Simulation summary

[PBE] Br5ClCu6 (P31m, trigonal): volume of the conventional unit cell (12 atoms) = 274.3 Å³, volume per atom = 22.86 Å³
[WC] rock-salt CTa (Fm-3m, cubic): volume of the conventional unit cell (Z = 4) = 88.09 Å³, volume per atom = 11.01 Å³
[r²SCAN] Ca2P (I41/amd): volume of the conventional unit cell = 406.8 Å³, number of formula units Z = 4
[r²SCAN] Cl3In2Na (C2/m, monoclinic): volume of the conventional unit cell = 343.1 Å³, number of formula units Z = 2, volume per atom = 28.59 Å³
[r²SCAN] MoN6Zr3 (P2_1/m, monoclinic): volume of the conventional unit cell = 253.0 Å³, number of formula units Z = 2
[MACE-MPA-0 (machine-learned potential)] LaIrSn (P-62m): volume of the conventional unit cell (9 atoms) = 210.2 Å³
[r²SCAN+D3(BJ)] BiCaF8Sb (Cm, monoclinic): volume of the conventional unit cell = 328.9 Å³, number of formula units Z = 2, volume per atom = 14.95 Å³
[PBE+D3(BJ)] ReS4Ta (Pm, monoclinic): volume of the conventional unit cell (6 atoms) = 105.5 Å³